Q: What does DFT-r2SCAN give for BaSrYSbO6 (F-43m, no. 216)?
A: The largest purely electronic Pockels coefficient rel is 0.07 pm/V and the refraction index is 1.953.

Task: estimate the r2SCAN and r2SCAN+rVV10 result for ordered GeTe0.25Se0.75 (Pmn21, no. 31).
Answer: largest purely electronic Pockels coefficient rel 8.11 pm/V